1. L12 TiPd3 in Pm-3m, No. 221: MEAM (force field) unit cell volume 59.64 Å³, number of atoms in the cell 4, volume per atom 14.91 Å³
2. RhPdCd2H2 in P4/mmm, No. 123: r²SCAN conventional cell volume 74.88 Å³, number of atoms in the cell 6
3. CsRbAs in Pmma, No. 51: r2SCAN+rVV10 volume of the conventional unit cell 769.5 Å³, number of atoms in the cell 18
4. NbFe2Ni5 in I4/mmm, No. 139: r²SCAN conventional cell volume 187.0 Å³, number of atoms in the cell 16
5. SiGeO4 in I-4m2: PBEsol+D3(BJ) volume of the unit cell 114.8 Å³, number of atoms in the cell 12
6. U2Ni2In in P4/mbm: MACE-MPA-0 (machine-learned potential) conventional cell volume (10 atoms) 184.9 Å³, volume per atom 18.49 Å³
7. Ta3RuN in Cmcm, No. 63: r²SCAN cell volume 289.0 Å³, number of formula units Z 4, volume per atom 14.45 Å³
8. Cd3Sn in Pm-3m: PET-OMat-S (machine-learned potential) cell volume (4 atoms) 98.30 Å³